{"compound": "tetragonal Sr11Ge4N6", "space_group": "P4/nbm", "method": "r²SCAN", "mean atoms-in-molecules (AIM) charge on Sr [e]": 1.36, "mean atoms-in-molecules (AIM) charge on Ge [e]": -0.97, "mean atoms-in-molecules (AIM) charge on N [e]": -1.85}
{"compound": "tetragonal PbAm2O2", "space_group": "I4/mmm", "method": "r²SCAN", "mean atoms-in-molecules (AIM) charge on Pb [e]": -0.88, "mean atoms-in-molecules (AIM) charge on Am [e]": 1.74, "mean atoms-in-molecules (AIM) charge on O [e]": -1.30}
{"compound": "orthorhombic Sr2BN2H", "space_group": "Pnma", "method": "r²SCAN", "mean atoms-in-molecules (AIM) charge on Sr [e]": 1.54, "mean atoms-in-molecules (AIM) charge on B [e]": 2.07, "mean atoms-in-molecules (AIM) charge on N [e]": -2.20, "mean atoms-in-molecules (AIM) charge on H [e]": -0.76}
{"compound": "orthorhombic Sr3Au2In3", "space_group": "Cmcm", "method": "r²SCAN", "mean atoms-in-molecules (AIM) charge on Sr [e]": 1.35, "mean atoms-in-molecules (AIM) charge on Au [e]": -1.39, "mean atoms-in-molecules (AIM) charge on In [e]": -0.42}
{"compound": "Ba4Ca5", "space_group": "I4/mmm", "method": "r²SCAN", "mean atoms-in-molecules (AIM) charge on Ba [e]": 0.53, "mean atoms-in-molecules (AIM) charge on Ca [e]": -0.43}
{"compound": "Cu3SnP7", "space_group": "P21/m", "method": "r²SCAN", "mean atoms-in-molecules (AIM) charge on Cu [e]": 0.21, "mean atoms-in-molecules (AIM) charge on Sn [e]": 0.70, "mean atoms-in-molecules (AIM) charge on P [e]": -0.19}
{"compound": "orthorhombic NaSc(CN2)2", "space_group": "Pbcn", "method": "r²SCAN", "mean atoms-in-molecules (AIM) charge on Na [e]": 0.88, "mean atoms-in-molecules (AIM) charge on Sc [e]": 2.09, "mean atoms-in-molecules (AIM) charge on C [e]": 1.79, "mean atoms-in-molecules (AIM) charge on N [e]": -1.64}
{"compound": "LaYCo4B4", "space_group": "P4/mmm", "method": "r²SCAN", "mean atoms-in-molecules (AIM) charge on La [e]": 1.52, "mean atoms-in-molecules (AIM) charge on Y [e]": 1.78, "mean atoms-in-molecules (AIM) charge on Co [e]": -0.19, "mean atoms-in-molecules (AIM) charge on B [e]": -0.63}
{"compound": "orthorhombic Hf2ZrSn", "space_group": "Cmcm", "method": "r²SCAN", "mean atoms-in-molecules (AIM) charge on Hf [e]": 0.30, "mean atoms-in-molecules (AIM) charge on Zr [e]": 1.25, "mean atoms-in-molecules (AIM) charge on Sn [e]": -1.85}
{"compound": "cubic RbNi2F6", "space_group": "Fd-3m", "method": "r²SCAN+U", "mean atoms-in-molecules (AIM) charge on Rb [e]": 0.94, "mean atoms-in-molecules (AIM) charge on Ni [e]": 1.63, "mean atoms-in-molecules (AIM) charge on F [e]": -0.70}
{"compound": "orthorhombic Rb4As3", "space_group": "Cmcm", "method": "r²SCAN+rVV10", "mean atoms-in-molecules (AIM) charge on Rb [e]": 0.72, "mean atoms-in-molecules (AIM) charge on As [e]": -0.96}
{"compound": "orthorhombic TlBa3Br7", "space_group": "Cmcm", "method": "r²SCAN+rVV10", "mean atoms-in-molecules (AIM) charge on Tl [e]": 0.70, "mean atoms-in-molecules (AIM) charge on Ba [e]": 1.58, "mean atoms-in-molecules (AIM) charge on Br [e]": -0.78}
{"compound": "Ba3Ga2NbO9", "space_group": "P-3m1", "method": "r²SCAN", "mean atoms-in-molecules (AIM) charge on Ba [e]": 1.58, "mean atoms-in-molecules (AIM) charge on Ga [e]": 1.99, "mean atoms-in-molecules (AIM) charge on Nb [e]": 2.81, "mean atoms-in-molecules (AIM) charge on O [e]": -1.28}
{"compound": "tetragonal BaPdGe3", "space_group": "I4mm", "method": "r²SCAN", "mean atoms-in-molecules (AIM) charge on Ba [e]": 1.26, "mean atoms-in-molecules (AIM) charge on Pd [e]": -0.68, "mean atoms-in-molecules (AIM) charge on Ge [e]": -0.19}
{"compound": "tetragonal Ca2Ir4ZnAs3", "space_group": "P-4m2", "method": "r²SCAN", "mean atoms-in-molecules (AIM) charge on Ca [e]": 1.43, "mean atoms-in-molecules (AIM) charge on Ir [e]": -0.79, "mean atoms-in-molecules (AIM) charge on Zn [e]": 0.44, "mean atoms-in-molecules (AIM) charge on As [e]": -0.05}
{"compound": "Hf4Mo2Ga3C3", "space_group": "C2/c", "method": "r²SCAN", "mean atoms-in-molecules (AIM) charge on Hf [e]": 1.69, "mean atoms-in-molecules (AIM) charge on Mo [e]": 0.75, "mean atoms-in-molecules (AIM) charge on Ga [e]": -0.82, "mean atoms-in-molecules (AIM) charge on C [e]": -1.93}
{"compound": "orthorhombic C8H4CuN2O4", "space_group": "Pnma", "method": "r²SCAN+rVV10", "mean atoms-in-molecules (AIM) charge on Cu [e]": 1.17, "mean atoms-in-molecules (AIM) charge on C [e]": 0.73, "mean atoms-in-molecules (AIM) charge on O [e]": -1.23, "mean atoms-in-molecules (AIM) charge on N [e]": -1.30, "mean atoms-in-molecules (AIM) charge on H [e]": 0.14}
{"compound": "rhombohedral Ba4ZrOs3O12", "space_group": "R-3m", "method": "r²SCAN", "mean atoms-in-molecules (AIM) charge on Ba [e]": 1.62, "mean atoms-in-molecules (AIM) charge on Zr [e]": 2.60, "mean atoms-in-molecules (AIM) charge on Os [e]": 1.86, "mean atoms-in-molecules (AIM) charge on O [e]": -1.22}
{"compound": "Ca3Si2O7", "space_group": "Ima2", "method": "r²SCAN", "mean atoms-in-molecules (AIM) charge on Ca [e]": 1.63, "mean atoms-in-molecules (AIM) charge on Si [e]": 3.30, "mean atoms-in-molecules (AIM) charge on O [e]": -1.64}
{"compound": "triclinic CuCoV2O7", "space_group": "P1", "method": "r²SCAN+U", "mean atoms-in-molecules (AIM) charge on Cu [e]": 1.27, "mean atoms-in-molecules (AIM) charge on Co [e]": 1.51, "mean atoms-in-molecules (AIM) charge on V [e]": 2.31, "mean atoms-in-molecules (AIM) charge on O [e]": -1.06}
{"compound": "tetragonal Ti4NbFe5", "space_group": "P4/mmm", "method": "r²SCAN", "mean atoms-in-molecules (AIM) charge on Ti [e]": 1.29, "mean atoms-in-molecules (AIM) charge on Nb [e]": 0.77, "mean atoms-in-molecules (AIM) charge on Fe [e]": -1.18}
{"compound": "trigonal BiSc(PO4)2", "space_group": "P-3m1", "method": "r²SCAN", "mean atoms-in-molecules (AIM) charge on Bi [e]": 2.14, "mean atoms-in-molecules (AIM) charge on Sc [e]": 2.22, "mean atoms-in-molecules (AIM) charge on P [e]": 3.89, "mean atoms-in-molecules (AIM) charge on O [e]": -1.52}
{"compound": "tetragonal Ca4PtAg", "space_group": "P4/mmm", "method": "r²SCAN", "mean atoms-in-molecules (AIM) charge on Ca [e]": 1.25, "mean atoms-in-molecules (AIM) charge on Pt [e]": -2.74, "mean atoms-in-molecules (AIM) charge on Ag [e]": -2.26}
{"compound": "orthorhombic ordered Ta0.9375Nb0.0625", "space_group": "Cmmm", "method": "r²SCAN", "mean atoms-in-molecules (AIM) charge on Ta [e]": -0.01, "mean atoms-in-molecules (AIM) charge on Nb [e]": 0.16}
{"compound": "orthorhombic FeCr2IrO8", "space_group": "Cmmm", "method": "r²SCAN+U", "mean atoms-in-molecules (AIM) charge on Fe [e]": 1.95, "mean atoms-in-molecules (AIM) charge on Cr [e]": 2.05, "mean atoms-in-molecules (AIM) charge on Ir [e]": 2.15, "mean atoms-in-molecules (AIM) charge on O [e]": -1.03}
{"compound": "orthorhombic Pd6CuAl5", "space_group": "Immm", "method": "r²SCAN", "mean atoms-in-molecules (AIM) charge on Pd [e]": -1.56, "mean atoms-in-molecules (AIM) charge on Cu [e]": 0.15, "mean atoms-in-molecules (AIM) charge on Al [e]": 1.84}
{"compound": "monoclinic Sr6PtAu2", "space_group": "P21/c", "method": "r²SCAN", "mean atoms-in-molecules (AIM) charge on Sr [e]": 1.08, "mean atoms-in-molecules (AIM) charge on Pt [e]": -2.22, "mean atoms-in-molecules (AIM) charge on Au [e]": -2.12}
{"compound": "triclinic NH4CuWSe4", "space_group": "P1", "method": "r²SCAN+rVV10", "mean atoms-in-molecules (AIM) charge on N [e]": -1.14, "mean atoms-in-molecules (AIM) charge on H [e]": 0.48, "mean atoms-in-molecules (AIM) charge on Cu [e]": 0.37, "mean atoms-in-molecules (AIM) charge on W [e]": 1.41, "mean atoms-in-molecules (AIM) charge on Se [e]": -0.64}
{"compound": "tetragonal Zr10RhSnSb4", "space_group": "I422", "method": "r²SCAN", "mean atoms-in-molecules (AIM) charge on Zr [e]": 1.03, "mean atoms-in-molecules (AIM) charge on Rh [e]": -2.05, "mean atoms-in-molecules (AIM) charge on Sn [e]": -1.35, "mean atoms-in-molecules (AIM) charge on Sb [e]": -1.73}
{"compound": "orthorhombic VCoB2", "space_group": "Pnma", "method": "r²SCAN", "mean atoms-in-molecules (AIM) charge on V [e]": 1.33, "mean atoms-in-molecules (AIM) charge on Co [e]": -0.16, "mean atoms-in-molecules (AIM) charge on B [e]": -0.59}
{"compound": "WRu2Pt4", "space_group": "C2/m", "method": "r²SCAN", "mean atoms-in-molecules (AIM) charge on W [e]": 1.19, "mean atoms-in-molecules (AIM) charge on Ru [e]": 0.10, "mean atoms-in-molecules (AIM) charge on Pt [e]": -0.35}
{"compound": "tetragonal Ni2Pt", "space_group": "I41/amd", "method": "r²SCAN", "mean atoms-in-molecules (AIM) charge on Ni [e]": 0.28, "mean atoms-in-molecules (AIM) charge on Pt [e]": -0.57}